Simulation summary

DFT-PBE gives the manganese boride Mn5B3 (space group I4/mcm, No. 140) a unit cell volume of 285.8 Å³, a number of atoms in the cell of 32 and a volume per atom of 8.930 Å³.
r²SCAN+rVV10 gives the tin carbide SnC (space group Imm2, No. 44) (remark: doubtful: it relaxed to a cell whose proportions differ from the given one's by over 8%) a unit cell volume of 253.0 Å³, a number of formula units Z of 8 and a volume per atom of 15.81 Å³.